{"formula": "Cs2KZrOCl5", "sg": "I4mm", "xc": "SevenNet-l3i5 (machine-learned potential)", "cell volume V (20 atoms) [Å³]": 641.8}
{"formula": "BaPtGe", "sg": "P2_13", "xc": "DFT-r2SCAN", "unit-cell volume (Z = 4) [Å³]": 313.2, "volume per atom [Å³]": 26.10}
{"formula": "NiRh14Zn", "sg": "Amm2", "xc": "DFT-r2SCAN", "unit cell volume (32 atoms) [Å³]": 433.9}
{"formula": "B1 LaSe", "xc": "DFT-PBEsol", "unit cell volume (8 atoms) [Å³]": 218.1}
{"formula": "Ni3(O2)4", "sg": "R-3", "xc": "DFT-r2SCAN", "conventional cell volume (hexagonal axes, 33 atoms) [Å³]": 301.6}
{"formula": "LuAgSe2", "sg": "P3m1", "xc": "DFT-HSE06", "unit cell volume (4 atoms) [Å³]": 103.4, "volume per atom [Å³]": 25.84}
{"formula": "Hg2Cd3S5", "sg": "I-4m2", "xc": "r²SCAN+rVV10", "volume of the unit cell [Å³]": 505.2, "number of formula units Z": 2}
{"formula": "GeS2", "sg": "P4_2/nmc", "xc": "r²SCAN+rVV10", "unit cell volume [Å³]": 132.9, "number of atoms in the cell": 6}
{"formula": "FeSi-type RuSi", "sg": "P2_13", "xc": "LAK", "volume of the conventional unit cell [Å³]": 106.9, "number of atoms in the cell": 8, "volume per atom [Å³]": 13.36}
{"formula": "ScSbTe3", "sg": "Pnma", "xc": "r²SCAN+rVV10", "volume of the unit cell (Z = 4) [Å³]": 651.6, "volume per atom [Å³]": 32.58}
{"formula": "Cr2CoB2", "sg": "Immm", "xc": "DFT-PBEsol", "unit cell volume (Z = 2) [Å³]": 85.29}
{"formula": "LiAsTe2", "sg": "Cc", "xc": "DFT-r2SCAN", "cell volume V [Å³]": 445.8, "number of formula units Z": 4}